First-principles data

aragonite CaCO3 [Pnma], F on O's site, site 4c at 0.1 0.25 0.58, in the growth that favours it most
functional: r²SCAN with HSE06 band edges
remark: further charges may be stable
formation energy with Fermi level at valence band top (charge 0): 2.74 eV
formation energy with Fermi level at valence band top (charge -1): 5.60 eV

La$_{2}$Zn$_{2}$N$_{3}$ [C2/m]
functional: DFT-r2SCAN
interband ε2 (0.5 eV): 0.00
interband ε2 (0.75 eV): 0.05
interband ε2 (1 eV): 0.78
interband ε2 (1.25 eV): 1.7
interband ε2 (1.5 eV): 3.6
interband ε2 (2 eV): 2.8

Rb3CeSm3Se8 [R-3m]
functional: r²SCAN+rVV10
remark: 4f levels left out
energy above hull: 29 meV/atom
density: 4.93 g/cm³

Eu$_{3}$HgSTe$_{3}$ [R3m], +3% equibiaxial strain in (11$\bar{2}$0)
functional: DFT-HSE06
computed band gap: 0.00 eV